formula, space group, theory, band gap by r2SCAN with spin-orbit coupling [eV], topological band gap by r2SCAN [eV]
trigonal BaHPbTl, "P3m1, #156", r²SCAN with spin-orbit coupling, 0.00, 0.00